DFT results

At the r2SCAN + SOC level, YBiO4 in I4_1/a (remark: The undoped crystal's own electrons and holes change the coefficient by 10 μV/K or more up to 10¹⁸ per cm³ at 900 K, and the second set's often at heavier doping and lower temperature too. Those values hang on the gap, and on giving electrons and holes the same relaxation time. r2SCAN usually makes a gap too narrow. HSE06 gives these bands a gap of 2.52 eV) shows an intrinsic carrier concentration n_i at T = 900 K of 3.7e+16 cm⁻³.
According to r2SCAN + SOC, Sr5Te4Se in I4/mmm has an intrinsic carrier concentration n_i at T = 900 K of 5.5e+14 cm⁻³.
At the r2SCAN + SOC level, AgCuIn2Te4 in I-42m (remark: The undoped crystal's own electrons and holes change the coefficient by 10 μV/K or more up to 10¹⁸ per cm³ at 300 K, up to 10¹⁹ at 600 K and up to 10²⁰ at 900 K, and the second set's often at heavier doping and lower temperature too. Those values, of which some even have their sign reversed, hang on the gap, and on giving electrons and holes the same relaxation time. r2SCAN usually makes a gap too narrow. HSE06 gives these bands a gap of 0.52 eV) shows an intrinsic carrier concentration n_i at T = 300 K of 1.8e+17 cm⁻³, an intrinsic carrier concentration n_i at T = 600 K of 2.4e+18 cm⁻³ and an intrinsic carrier concentration n_i at T = 900 K of 9.9e+18 cm⁻³.
At the HSE06 + SOC level, Hf2SeS3 in P-3m1 shows an intrinsic carrier concentration n_i at T = 900 K of 1.7e+16 cm⁻³.
According to r2SCAN + SOC, Zn2SnSiN4 in Pmn21 has an intrinsic carrier concentration n_i at T = 900 K of 3.1e+15 cm⁻³.
According to HSE06 + SOC, CuNbF6 in Fm-3m (remark: The electrons are so heavy that they may hop rather than move in bands, which the calculation assumes) has an intrinsic carrier concentration n_i at T = 900 K of 5.4e+16 cm⁻³.
At the HSE06 + SOC level, In5S5Br in Pmn21 shows an intrinsic carrier concentration n_i at T = 900 K of 2.1e+15 cm⁻³.
At the r2SCAN + SOC level, FeAsP in P2_1/c (remark: The undoped crystal's own electrons and holes change the coefficient by 10 μV/K or more up to 10¹⁹ per cm³ at 600 K and up to 10²⁰ at 900 K, and the second set's often at heavier doping and lower temperature too. Those values, of which some even have their sign reversed, hang on the gap, and on giving electrons and holes the same relaxation time. r2SCAN usually makes a gap too narrow) shows an intrinsic carrier concentration n_i at T = 300 K of 3.2e+15 cm⁻³, an intrinsic carrier concentration n_i at T = 600 K of 2.5e+18 cm⁻³ and an intrinsic carrier concentration n_i at T = 900 K of 3.3e+19 cm⁻³.
At the HSE06 + SOC level, Cd2SnSiAs4 in I-4 shows an intrinsic carrier concentration n_i at T = 600 K of 1.4e+15 cm⁻³ and an intrinsic carrier concentration n_i at T = 900 K of 5.5e+16 cm⁻³.